Simulation summary

Co2Al3 (I4/mmm) by HSE06 (remark: other calculations of this phase find no net moment) => total magnetic moment 1.25 μB per formula unit